Simulation summary

| Crystal | Space group | Method | Result |
|---|---|---|---|
| NaMgCrCl6 | P-31c, No. 163 | HSE06 hybrid DFT | magnitude of the largest Cr magnetic moment within atomic spheres 2.77 Bohr magnetons |
| Ni3Au3Te8 | R-3m, No. 166 | HSE06 hybrid DFT | magnitude of the largest Ni magnetic moment within atomic spheres 0.97 Bohr magnetons |
| KNaCoCl4 | P2_1/m, No. 11 | HSE06 hybrid DFT | magnitude of the largest Co magnetic moment within atomic spheres 2.58 Bohr magnetons |
| Rb2LiCoF6 | Immm, No. 71 | HSE06 hybrid DFT | magnitude of the largest Co magnetic moment within atomic spheres 3.22 Bohr magnetons; magnitude of the largest F magnetic moment within atomic spheres 0.11 Bohr magnetons |
| Lu2NiTiO6 | R-3, No. 148 | HSE06 hybrid DFT | magnitude of the largest Ni magnetic moment within atomic spheres 1.71 Bohr magnetons |
| Tl4PaU3O12 | Im-3m | HSE06 hybrid DFT | magnitude of the largest U magnetic moment within atomic spheres 0.90 Bohr magnetons |
| NiO2F | P-1, No. 2 | HSE06 hybrid DFT | magnitude of the largest Ni magnetic moment within atomic spheres 1.47 Bohr magnetons; magnitude of the largest O magnetic moment within atomic spheres 0.53 Bohr magnetons |
| CrTiO4 | C2/m | HSE06 hybrid DFT | magnitude of the largest Cr magnetic moment within atomic spheres 1.64 Bohr magnetons; magnitude of the largest O magnetic moment within atomic spheres 0.14 Bohr magnetons |